Simulation summary

SrAu6Ga in R-3m by r2SCAN meta-GGA → energy above hull 60 meV/atom, cohesive energy 3.50 eV/atom, states at Fermi level 0.21 per eV per atom, unenhanced Sommerfeld coefficient 3.92 mJ/(mol K²), density 12.67 g/cm³, formation energy with spin-orbit coupling -0.355 eV/atom
CsCuHfSe3 in Cmcm by r²SCAN, harmonic, at constant volume → harmonic heat capacity at 298 K by r2SCAN 144.6 J/(mol K)
VCo2Al in P4/mmm by PBEsol+DMFT → electronic heat capacity coefficient γ 33.824 mJ/(mol K²)
Ag9Au4Zn11 in Cmmm by r2SCAN meta-GGA → energy above hull 33 meV/atom, cohesive energy 2.41 eV/atom, states at Fermi level 0.24 per eV per atom, unenhanced Sommerfeld coefficient 13.4 mJ/(mol K²), density 10.75 g/cm³, formation energy with spin-orbit coupling -0.091 eV/atom
MgRhCuAu in F-43m by r2SCAN meta-GGA → energy above hull 40 meV/atom, cohesive energy 3.90 eV/atom, states at Fermi level 0.22 per eV per atom, unenhanced Sommerfeld coefficient 2.12 mJ/(mol K²), density 11.12 g/cm³, formation energy with spin-orbit coupling -0.297 eV/atom
RuOsPO5 in C2/c by PBEsol+DMFT (remark: doubtful: the k-mesh, or the interpolation on it, may be too coarse) → electronic heat capacity coefficient γ 2.152 mJ/(mol K²)
LiScGeO4 in Pnma by r2SCAN meta-GGA → vibrational entropy (50 K) 5.6 J/(mol K), vibrational entropy (100 K) 26.6 J/(mol K), vibrational entropy (200 K) 77.7 J/(mol K), vibrational entropy (298 K) 123.9 J/(mol K), vibrational entropy (600 K) 226.8 J/(mol K), vibrational entropy (1000 K) 311.5 J/(mol K)
amorphous Fe-Cr-B (25 at.% Cr and 23 at.% B, balance Fe) by r2SCAN meta-GGA (remark: a learned potential made the glass) → vibrational entropy at 300 K 2.92 k_B per atom, zero-point energy 50.7 meV/atom
ordered V3Al0.5Ga0.5 in Pm-3, (1,1) superlattice by PBEsol+DMFT → electronic heat capacity coefficient γ 30.648 mJ/(mol K²)
Tm5Ru2 in C2/c by r2SCAN meta-GGA → energy above hull 0.0 meV/atom, states at Fermi level 0.68 per eV per atom, unenhanced Sommerfeld coefficient 11.27 mJ/(mol K²), density 10.24 g/cm³
Pt2CoAl2 in I4/mmm by PBEsol+DMFT → electronic heat capacity coefficient γ 52.95 mJ/(mol K²)
Tl2Sb2O(PO4)2 in P-1, element: Tl by r²SCAN, harmonic, at constant volume → harmonic heat capacity at 298 K by r2SCAN 272 J/(mol K)
Ba2In2Al in C2/m by r2SCAN meta-GGA → energy above hull 24 meV/atom, cohesive energy 2.99 eV/atom, states at Fermi level 0.44 per eV per atom, unenhanced Sommerfeld coefficient 5.15 mJ/(mol K²), density 5.03 g/cm³
Cu4CrS4 in I-42m by r2SCAN meta-GGA → energy above hull 73 meV/atom, cohesive energy 3.85 eV/atom, states at Fermi level 0.24 per eV per atom, unenhanced Sommerfeld coefficient 5.13 mJ/(mol K²), density 4.76 g/cm³
RhTe in P63/mmc by r2SCAN meta-GGA → isochoric heat capacity (50 K) 21.4 J/(mol K), isochoric heat capacity (100 K) 38.6 J/(mol K), isochoric heat capacity (200 K) 46.6 J/(mol K), isochoric heat capacity (298 K) 48.4 J/(mol K), isochoric heat capacity (600 K) 49.6 J/(mol K), isochoric heat capacity (1000 K) 49.8 J/(mol K)
Ac3NiAl2O9 in P-3m1 by r²SCAN+U → energy above hull 30 meV/atom, states at Fermi level 0.12 per eV per atom, unenhanced Sommerfeld coefficient 4.2 mJ/(mol K²), density 8.87 g/cm³, formation energy with spin-orbit coupling -3.250 eV/atom
Ti10GaSb6 in P-31m by r2SCAN meta-GGA → energy above hull 6 meV/atom, cohesive energy 4.41 eV/atom, states at Fermi level 0.65 per eV per atom, unenhanced Sommerfeld coefficient 26.2 mJ/(mol K²), density 6.81 g/cm³, formation energy with spin-orbit coupling -0.588 eV/atom
Ti4Co3Pt in C2/m by PBEsol+DMFT → electronic heat capacity coefficient γ 34.576 mJ/(mol K²)
TaCo3 in P63/mmc by PBEsol+DMFT → electronic heat capacity coefficient γ 10.312 mJ/(mol K²)
Ti2MnPt2CuGa2 in P-4m2 by r2SCAN meta-GGA → energy above hull 79 meV/atom, cohesive energy 4.82 eV/atom, states at Fermi level 0.47 per eV per atom, unenhanced Sommerfeld coefficient 8.80 mJ/(mol K²), density 10.65 g/cm³, formation energy with spin-orbit coupling -0.620 eV/atom
YMnInSe3 in P21/m by r²SCAN+rVV10 → vibrational entropy (50 K) 46.8 J/(mol K), vibrational entropy (100 K) 109.2 J/(mol K), vibrational entropy (200 K) 197.4 J/(mol K), vibrational entropy (298 K) 253.8 J/(mol K), vibrational entropy (600 K) 356.4 J/(mol K), vibrational entropy (1000 K) 432.6 J/(mol K)
Mg3Ag4Ga2 in C2/m by r2SCAN meta-GGA → energy above hull 30 meV/atom, cohesive energy 2.60 eV/atom, states at Fermi level 0.27 per eV per atom, unenhanced Sommerfeld coefficient 5.67 mJ/(mol K²), density 6.59 g/cm³
CuFe5Se8 in F-43m by PBEsol+DMFT → electronic heat capacity coefficient γ 63.84 mJ/(mol K²)
CoNiAgAl in Pmm2 by PBEsol+DMFT → electronic heat capacity coefficient γ 24.232 mJ/(mol K²)